formula, space group, case, functional, remark, result, experimental value
tetragonal BaCu2As2 (barium copper arsenide), "P4/nmm, no. 129", on the lattice of BaCu2Sb2, DFT-PBEsol, -, lowest ω_opt(Γ) (< 0 if imaginary) 20.02 1/cm, -
monoclinic Ag3BiS2Te2, "C2, no. 5", -, DFT-PBEsol, without LO-TO splitting, highest phonon wavenumber at q = 0 (without LO–TO splitting) 263 1/cm, -
tetragonal intermetallic Nb8Mn, "I4/mmm, no. 139", -, DFT (LDA), -, D(E) averaged from about 0.2 eV below to about 0.2 eV above E_F 1.193 states/eV per atom, -
tetragonal CuInSiTe4, "I-4, no. 82", -, HSE06 + SOC, -, Seebeck tensor component S_aa at 900 K without doping -199 μV/K; undoped c-axis Seebeck coefficient at 900 K 127 μV/K, -
cubic K2ThIrO6 (potassium thorium iridium oxide), "Fm-3m, no. 225", -, DFT (r2SCAN), -, average partial charge on potassium by Bader partitioning 0.85 e; average partial charge on thorium by Bader partitioning 2.73 e; average partial charge on iridium by Bader partitioning 2.36 e; average partial charge on oxygen by Bader partitioning -1.13 e, -
tetragonal CdIn2GeAs4, "I-42m, no. 121", -, hybrid DFT (HSE06), -, computed electronic band gap 0.47 eV, -
monoclinic Mn5B2 (manganese boride), "C2/c, no. 15", -, DFT (r2SCAN), doubtful, D(E) averaged from about 0.4 eV below to about 0.4 eV above E_F 0.587 states/eV per atom; spin polarization ratio near the Fermi energy -1.25 %; maximum local spin moment 3.146 μ_B, -
amorphous Ta52Al28Ti20 oxide, -, -, r²SCAN+rVV10, a learned potential made the glass, density (d) 6.012 g cm⁻³; Young's modulus (Y) 96.336 GPa; mean coordination of the cations 5.246; mean bond length 1.912 Å; E_form -3.106 eV/atom, -
orthorhombic Al2O3 (aluminum oxide), "Pnma, no. 62", -, hybrid DFT (HSE06), "doubtful: the cells may differ in a second way, such as a distortion that only some of them made, so their differences needn't come from the stated change", computed E_g (direct) 5.501 eV, "Al2O3 (α, R-3c): band gap 8.8 eV (300 K)"
monoclinic C4H7N3O2, "P21/c, no. 14", -, r²SCAN + SOC, -, magnitude of the valence-band spin splitting 0.00 meV; valence-band linear Rashba/Dresselhaus spin-splitting coefficient 0.00 eV Å; conduction band spin-splitting energy 0.00 meV; conduction-band spin-splitting coefficient α 0.00 eV Å, -
rhombohedral Ti6CBi, "R-3m, no. 166", -, DFT (r2SCAN), -, titanium 3d occupation number per atom 2.9; occupied Ti 3d band centre relative to E_F -1.61 eV; carbon 2p occupation number per atom 3.4; occupied C 2p band centre relative to E_F -3.96 eV; bismuth 6s occupation number per atom 1.6; occupied Bi 6s band centre relative to E_F -12.19 eV, -
monoclinic Si3Ge4, "C2/m, no. 12", at 4 GPa, Tersoff (force field), -, atomic volume 20.6 A^3/atom, -